Calculations on an I4/mmm molybdenum disilicide (001)/P4̄3m copper vanadium selenide (100) stack with r2SCAN+rVV10 yield a closest atomic contact across the interface of 2.25 angstrom and an interface dipole of 0.307 eV. Calculations on a P4₂/nmc hafnium oxide (001)/Fd3̄m zinc gallate (100) stack with r2SCAN+rVV10 yield a closest atomic contact across the interface of 1.81 angstrom.